{"formula": "MoFeSbO6", "sg": "#102", "xc": "r2SCAN+U", "energy above hull [meV/atom]": 34, "density [g/cm³]": 6.03, "formation energy with spin-orbit coupling [eV/atom]": -1.774}
{"formula": "Cu4TiTe4", "sg": "I-42m", "case": "at 8 GPa", "xc": "DFT-PBEsol", "lowest optical phonon at the zone centre (negative if imaginary) [cm⁻¹]": 53.45}
{"formula": "C6H5BrN2O2", "sg": "Pna21", "xc": "r2SCAN+rVV10", "mean Bader basin volume (C) [Å³]": 9.7, "mean Bader basin volume (H) [Å³]": 4.7, "mean Bader basin volume (O) [Å³]": 17.0, "mean Bader basin volume (N) [Å³]": 11.4, "mean Bader basin volume (Br) [Å³]": 33.8}
{"formula": "Ba2ZrS4", "sg": "I4/mmm", "xc": "BLYP", "formation energy [eV per atom]": -2.02}